Simulation summary

the RPA on formation and cohesion (on r2SCAN's orbitals) run on CaNi4In6 [I-42m] finished: cohesive energy E_coh from ACFDT-RPA = 3.31 eV/atom
PBEsol run on tetragonal Na2MgSnSe4 [I-4], external pressure of 0.5 GPa finished: lowest zone-center optical phonon frequency (negative if imaginary) = 50.11 cm-1, orientationally averaged electronic relative permittivity εr,∞ = 5.374, orientationally averaged refractive index in the long-wavelength limit = 2.318, birefringence (ne − no) = -0.020
PBEsol run on monoclinic La3AgO6 [P2/m] (remark: doubtful) finished: CBM effective mass = 1.79 m0
r2SCAN+U run on hexagonal AgCuFe2O4 [P-6m2] (remark: without LO-TO splitting) finished: highest optical phonon frequency at Γ = 707 cm-1
HSE06 run on tetragonal Fr2HgPdCl6 [I4/mmm] finished: computed min. direct gap = 2.53 eV, computed energy gap including spin-orbit interaction = 2.30 eV, computed minimum direct band gap with spin-orbit coupling = 2.52 eV
r2SCAN run on monoclinic BaSmTcN4 [P21/m] finished: m*h,b = 1.0 m0, hole effective mass mh* at 7° to the [101] axis = 7.6 m0, hole effective mass mh* at 6° to the [10−1] axis = 10 m0
r2SCAN+rVV10 run on monoclinic C3H5ClN4O4 [P21/c] finished: electric field gradient Vzz at Cl = 40.7 ×10²¹ V/m², chlorine electric field gradient (EFG) asymmetry parameter = 0.07, size of the Cl NMR quadrupolar coupling CQ = 80.5 MHz, highest pure quadrupole resonance frequency of chlorine = 40.3 MHz
r2SCAN run on CoSi [P21/c], (001) surface, 9.0 Å film finished: D(E) averaged from about 0.2 eV below to about 0.2 eV above EF = 0.417 states/eV per atom
r2SCAN run on 4H-SiC [P63mc], V_C–S_C finished: ε(+2/+3) − Ev = 0.24 eV, ε(+1/+2) − Ev = 1.06 eV, ε(0/+1) − Ev = 1.30 eV
r2SCAN+rVV10 shifted to the HSE06 gap run on triclinic C13H9N4S3 [P-1] finished: n(0) = 2.26, optical dielectric constant = 5.12, zero-frequency electronic birefringence Δn(0) = 1.156
HSE06 run on Cs2PuCl6 [P-3m1] finished: computed energy band gap = 2.70 eV
r2SCAN run on tetragonal CaRu2P2 [I4/mmm] finished: calcium phonon band centre = 174 cm-1, ruthenium phonon band centre = 197 cm-1, phosphorus phonon band centre = 321 cm-1